When LaCdAsSe (Pmmn) is calculated with r2SCAN+rVV10, the unit cell volume (8 atoms) is 214.8 Å³ and the volume per atom is 26.85 Å³. We ran PET-OMAD-S (machine-learned potential) on HgZn2CdSeTe3 (Cm) and found that its unit cell volume is 473.1 Å³ and its number of formula units Z is 2.